crystal & symmetry & method & remark & result \\
\hline
Ca2In2Te3 & R-3m & r²SCAN & - & cell volume V (hexagonal axes, Z = 3) 683.3 Å³ \\
rutile HfO2 & P42/mnm & SevenNet-0 (machine-learned potential) & - & cell volume V 76.31 Å³; number of atoms in the cell 6 \\
Mg2InSbN4 & Pmn21 & r²SCAN & - & cell volume V (16 atoms) 222.7 Å³ \\
half-Heusler ZrNiGe & F-43m & PET-OMat-S (machine-learned potential) & - & cell volume V (Z = 4) 203.1 Å³ \\
monoclinic Ag5 Sn1 & #5 & DFT-LDA & - & cell volume V (Z = 2) 203.3 Å³ \\
Na2(NO2)(NO3) & P1 & GGA-PBEsol & - & cell volume V 124.3 Å³; number of atoms in the cell 9 \\
monoclinic Fe1 V1 & #15 & r²SCAN & doubtful & cell volume V (8 atoms) 99.18 Å³ \\
orthorhombic Hf3 N4 Ti1 & #65 & MACE-MPA-0 (machine-learned potential) & - & cell volume V 179.6 Å³; number of formula units Z 2 \\
rhombohedral F2 Fr1 K1 & #166 & r²SCAN & - & cell volume V (hexagonal axes) 284.9 Å³; number of formula units Z 3 \\
LiCaCo(OH)6 & P-31c & r²SCAN+rVV10 & - & cell volume V (Z = 2) 238.5 Å³ \\
CuPt-ordered InP$_{0.5}$As$_{0.5}$ & - & r²SCAN & - & cell volume V (hexagonal axes) 323.7 Å³; number of atoms in the cell 12 \\
cubic Mo1 W3 & #225 & PW91 & - & cell volume V 257.6 Å³; number of formula units Z 4 \\